Calculated properties

| Compound | Symmetry | System | Method | Surface ionisation energy [eV] |
|---|---|---|---|---|
| Ca3 S4 Sn1(110) surface | P4/mmm, #123 | outermost layer Ca3 S4 Sn1, subsurface Ca3 S4 Sn1, from the bulk band edges | HSE06 hybrid DFT | 3.34 |